Calculated properties

| Crystal | Space group | Case | expt. | Method | Remark | Result |
|---|---|---|---|---|---|---|
| orthorhombic In2Ca2SrGe | Cmcm | - | - | r²SCAN | - | DOS(E_F) 0.36 per eV per atom |
| monoclinic HfCdSiO5 | C2/c | - | - | HSE | - | volume per atom 13.0 Å³/atom |
| tetragonal WO3 | P-421m | S atom occupying an O lattice site (S_{O}), Wyckoff position 4e at (0.24, 0.74, 0.51) | - | r2SCAN with HSE06 band edges | further charges may be stable; The perfect crystal gains by a distortion that a defect or a carrier set off in another calculation, so it is probably unstable at 0 K, and these numbers are for the undistorted form | zero-phonon line (ZPL) for hole capture at q = 0 1.89 eV; structural relaxation energy after a defect of charge 0 captures a hole 0.94 eV; ⟨ħω⟩ (h⁺ capture, initial q = 0) 58 meV; Huang–Rhys factor (lower bound) for hole capture in the 0 charge state 16.1; classical nonradiative hole-trapping barrier (defect charge 0 before capture) 0.24 eV; PL peak position for radiative hole capture by the 0 charge state 0.95 eV |
| Cu2CdSnSe2S2 | Fmm2 | - | - | r2SCAN+D3(BJ)+SOC | - | volume per atom 22.4 Å³/atom |
| tetragonal Ta | P42/mnm | (110) slab, 2 Ta termination above 2 Ta and 4 Ta | Ta (bcc, Im-3m): mean surface energy 2.9 J/m² (value for 0 K) | r²SCAN | - | specific surface energy 2.77 J m⁻² |
| hexagonal Fe2La2I | P63/mmc | - | - | r2SCAN+rVV10 | - | Fe–Fe nearest-neighbor distance 2.39 angstrom; shortest La–Fe distance 3.04 angstrom; shortest La–I distance 3.51 angstrom |
| monoclinic C4H4ClN3 | P21/c | - | - | HSE | - | computed minimum direct energy gap 4.70 eV; computed E_g^SOC 4.61 eV |
| orthorhombic ZrSrF6 | Cmme | n-type conduction | - | HSE06 + spin-orbit coupling | The electrons are so heavy that they may hop rather than move in bands, which the calculation assumes | maximum power factor divided by relaxation time at room temperature 8.4 ×10¹⁰ W/(m K² s); maximum power factor divided by relaxation time at 600 K 9.7 ×10¹⁰ W/(m K² s); maximum power factor divided by relaxation time at 900 K 9.7 ×10¹⁰ W/(m K² s) |